Computed values

BiMgVO5 (P21/c), missing Bi atom
functional: r²SCAN with HSE06 band edges
remark: further charges may be stable
unpaired electron number in the q = +2 state: 1
unpaired electron number in the q = +1 state: 2
unpaired electron number in the q = 0 state: 1
unpaired electron number in the q = -2 state: 1
unpaired electron number in the q = -3 state: 0.00

Ge2SiAs3 (C2/m), Ge vacancy, site 4i at 0.26 0 0.7
functional: r²SCAN+rVV10 with HSE06 band edges
remark: further charges may be stable
unpaired electron number in the q = -1 state: 1

Mg6SeS5 (C2/m), Cr on Mg's site, site 4i at 0.26 0 0.75
functional: r²SCAN with HSE06 band edges
unpaired electron number in the q = +1 state: 3
unpaired electron number in the q = 0 state: 4
unpaired electron number in the q = -1 state: 5

Na5Hf2F13 (C2/m), Mg on Na's site, site 4i at 0.16 0 0.43
functional: r²SCAN with HSE06 band edges
remark: further charges may be stable
unpaired electron number in the q = +1 state: 0.00
unpaired electron number in the q = 0 state: 1

HfSnO4 (Cmmm), substitutional Nb on the Hf site
functional: r²SCAN with HSE06 band edges
remark: further charges may be stable
unpaired electron number in the q = +1 state: 0.00
unpaired electron number in the q = 0 state: 1

Na4HgP2 (R-3m), missing Hg atom
functional: r²SCAN+rVV10 with HSE06 band edges
unpaired electron number in the q = +1 state: 1
unpaired electron number in the q = 0 state: 0.00
unpaired electron number in the q = -1 state: 1
unpaired electron number in the q = -2 state: 0.00

cubic diamond (carbon), interstitial Ru atom
functional: r²SCAN with HSE06 band edges
unpaired electron number in the q = 0 state: 0.00

monoclinic HfO2 (P21/c), interstitial C
functional: r²SCAN with HSE06 band edges
remark: further charges may be stable
unpaired electron number in the q = +4 state: 0.00
unpaired electron number in the q = +2 state: 0.00
unpaired electron number in the q = +1 state: 1
unpaired electron number in the q = 0 state: 0.00

B-tantalum pentoxide (C2/c), substitutional N on the O site, 8f (0.11, 0.45, 0.97)
functional: r²SCAN with HSE06 band edges
unpaired electron number in the q = +3 state: 0.00
unpaired electron number in the q = +2 state: 1
unpaired electron number in the q = +1 state: 0.00
unpaired electron number in the q = -1 state: 0.00

BaNiO2 (Cmcm), Ba self-interstitial
functional: r²SCAN with HSE06 band edges
remark: further charges may be stable
unpaired electron number in the q = +2 state: 0.00
unpaired electron number in the q = +1 state: 1

SrSi6N8 (Imm2), N vacancy, site 4c at 0.21 0 0.56
functional: r²SCAN with HSE06 band edges
remark: further charges may be stable
unpaired electron number in the q = +2 state: 1
unpaired electron number in the q = +1 state: 0.00
unpaired electron number in the q = 0 state: 1
unpaired electron number in the q = -1 state: 0.00
unpaired electron number in the q = -2 state: 1

Ag3TaS4 (P-43m), substitutional W on the Ta site
functional: r²SCAN+rVV10 with HSE06 band edges
unpaired electron number in the q = +1 state: 0.00
unpaired electron number in the q = 0 state: 1
unpaired electron number in the q = -1 state: 2

Cu2WO4 (P-1), substitutional C on the O site, on the 2i (0.13, 0.66, 0.6) site
functional: r²SCAN with HSE06 band edges
unpaired electron number in the q = +1 state: 1
unpaired electron number in the q = -1 state: 1
unpaired electron number in the q = -2 state: 0.00

Ag2CdSnSeS3 (Cm), substitutional Ni on the Sn site
functional: r²SCAN+rVV10 with HSE06 band edges
remark: further charges may be stable
unpaired electron number in the q = +1 state: 5
unpaired electron number in the q = 0 state: 4
unpaired electron number in the q = -1 state: 3

calcium cyanamide (R-3m), substitutional Mn on the Ca site
functional: r²SCAN with HSE06 band edges
unpaired electron number in the q = +2 state: 3
unpaired electron number in the q = +1 state: 4
unpaired electron number in the q = 0 state: 5

MgTi2O2(PO4)2 (P21/c), Li on Mg's site
functional: r²SCAN with HSE06 band edges
remark: further charges may be stable
unpaired electron number in the q = 0 state: 1
unpaired electron number in the q = -1 state: 0.00